Pb3GeTe12 (I4/mmm) by DFT-PBEsol → unit-cell volume (32 atoms) 1005 Å³, volume per atom 31.40 Å³
CaInGeH (P3m1) by vdW-DF3-opt2 → unit cell volume 79.72 Å³, number of atoms in the cell 4